First-principles data

Crystal & Symmetry & Method & Result \\
\hline
IrScLa & P4/nmm & r2SCAN+rVV10 & elastic shear modulus 10 GPa; elastic modulus (E) 30 GPa \\
ZrHf$_{7}$O$_{16}$ & I$\bar{4}$m2 & r2SCAN & elastic shear modulus 64.2 GPa; elastic modulus (E) 174 GPa; Poisson's coefficient ν 0.35; density 9.94 g/cm^3; hydrostatic bulk modulus 192 GPa; elastic anisotropy (universal index) 7.4 \\
Ni$_{7}$Ti & P$\bar{6}$m2 & r2SCAN & elastic shear modulus 72 GPa; elastic modulus (E) 193 GPa \\
Sr6Ag5 & Immm & r2SCAN & elastic shear modulus 11.3 GPa; elastic modulus (E) 29.6 GPa; Poisson's coefficient ν 0.31; density 4.97 g/cm^3; hydrostatic bulk modulus 26.4 GPa; elastic anisotropy (universal index) 0.27 \\
AuBaSi & P2$_{1}$3 & r2SCAN & elastic shear modulus 25.6 GPa; elastic modulus (E) 67.6 GPa; Poisson's coefficient ν 0.32; density 7.57 g/cm^3; hydrostatic bulk modulus 62.8 GPa; elastic anisotropy (universal index) 0.28 \\
BiMgBaH & P4/nmm & r2SCAN & elastic shear modulus 22 GPa; elastic modulus (E) 54 GPa \\
FePd6Au & P4/mmm & r2SCAN & elastic shear modulus 55.9 GPa; elastic modulus (E) 152 GPa; Poisson's coefficient ν 0.36; density 12.4 g/cm^3; hydrostatic bulk modulus 180 GPa; elastic anisotropy (universal index) 1.0 \\
Ca$_{5}$Sb$_{2}$Te$_{2}$ & C2/m & r2SCAN & elastic shear modulus 16 GPa; elastic modulus (E) 41 GPa \\